DFT results

crystal	symmetry	functional	result
hexagonal niobium monocarbide	#194	DFT-r2SCAN	volume of the conventional unit cell 44.88 Å³; number of atoms in the cell 4; volume per atom 11.22 Å³
Ga4Sb3As	P-43m	PET-OMAD-S (machine-learned potential)	unit cell volume 215.8 Å³; number of atoms in the cell 8; volume per atom 26.98 Å³
tetragonal AlAu2Cu2Ga3Ta16	#97	DFT-r2SCAN	cell volume (48 atoms) 815.4 Å³; volume per atom 16.99 Å³
tetragonal tin(IV) fluoride	#139	MS2	volume of the unit cell (10 atoms) 136.7 Å³; volume per atom 13.67 Å³
tetragonal AgMgP	#129	r2SCAN+D3(BJ)	unit cell volume (6 atoms) 103.6 Å³
orthorhombic Mn5TiW4	#65	DFT-r2SCAN	unit cell volume (Z = 2) 309.4 Å³; volume per atom 15.47 Å³
rhombohedral chromium(III) fluoride	#167	DFT-r2SCAN	cell volume V (hexagonal axes, Z = 6) 282.0 Å³; volume per atom 11.75 Å³
monoclinic Hf9Mg5N14	#12	DFT-r2SCAN	conventional cell volume 629.4 Å³; number of formula units Z 2
Rb2HgBrCl3	Immm	r2SCAN+rVV10	volume of the conventional unit cell (Z = 2) 469.1 Å³
rhombohedral B2MgMnO6	#148	r2SCAN+U	conventional cell volume (hexagonal axes, Z = 3) 261.6 Å³
tetragonal PtRu2Y3	#123	DFT-r2SCAN	conventional cell volume (6 atoms) 120.0 Å³
monoclinic C5MoScW2Zr	#6	DFT-r2SCAN	unit cell volume 221.2 Å³; number of formula units Z 2
rhombohedral Rb6S6U	#148	r2SCAN+rVV10	conventional cell volume (hexagonal axes, 39 atoms) 1167 Å³
Ga3As2Sb	P3m1	PET-OMat-S (machine-learned potential)	unit cell volume 155.2 Å³; number of atoms in the cell 6; volume per atom 25.87 Å³
orthorhombic MoPt	#38	DFT-r2SCAN	cell volume 182.6 Å³; number of formula units Z 6
orthorhombic Ba2Si3	#63	DFT-PBEsol	unit-cell volume 528.5 Å³; number of atoms in the cell 20